Task: estimate the r²SCAN result for Hf$_3$TaN [Pmn2$_1$, orthorhombic].
Answer: V$_{zz}$(Ta) -18.6 ×10²¹ V/m², tantalum electric field gradient (EFG) asymmetry parameter 0.06, Ta NQCC (absolute value) 1424 MHz, highest zero-field quadrupole resonance frequency of the Ta nuclei 305 MHz, V$_{zz}$(N) -0.22 ×10²¹ V/m² and nitrogen electric field gradient (EFG) asymmetry parameter 0.60

Task: estimate the r²SCAN result for ZnBeS$_2$ [R3m, rhombohedral] (remark: signs depend on the cell's orientation).
Answer: linear EO (Pockels) coefficient r$_{33}$ -1.08 pm/V, linear EO (Pockels) coefficient r$_{22}$ 0.42 pm/V, linear EO (Pockels) coefficient r$_{51}$ 0.28 pm/V and linear EO (Pockels) coefficient r$_{13}$ 0.25 pm/V

Q: What does r²SCAN give for CaCuP$_2$O$_7$ [P2$_1$/c, monoclinic]?
A: The V$_{zz}$(Ca) is -0.94 ×10²¹ V/m², the calcium electric field gradient (EFG) asymmetry parameter is 0.96, the Ca NQCC (absolute value) is 0.924 MHz, the highest zero-field quadrupole resonance frequency of the Ca nuclei is 0.178 MHz, the V$_{zz}$(Cu) is -17.3 ×10²¹ V/m² and the copper electric field gradient (EFG) asymmetry parameter is 0.04.

Task: estimate the r²SCAN result for Li$_3$Al$_2$ [R$\bar{3}$m, rhombohedral].
Answer: E$_{form}$ -0.2 eV atom⁻¹